orthorhombic Mg₄NiSiH₄ (space group Pmm2) by r2SCAN => net moment 0.00 μB per formula unit